| Crystal | Space group | Theory | Result |
|---|---|---|---|
| triclinic V2ZrScO6 | P1, triclinic | r2SCAN+U | hole mass 2° off the c-axis 3.9 m₀; effective hole mass along a direction 25 degrees from the crystallographic b axis 40 m₀ |
| triclinic C10H16N4O8P2 | P-1, triclinic | r2SCAN+rVV10 | hole effective mass along the a axis 3.0 m₀ |
| triclinic C7H6O4 | P-1, triclinic | r2SCAN+rVV10 | effective mass of holes at an angle of 13° to [011] 3.3 m₀; effective mass of holes at an angle of 8° to [01−1] 4.3 m₀; mh at 10° to the (100) plane normal 15 m₀ |
| K7O2I2Cl | I4/mmm | r2SCAN+rVV10 | in-plane (ab) hole effective mass 1.4 m₀ |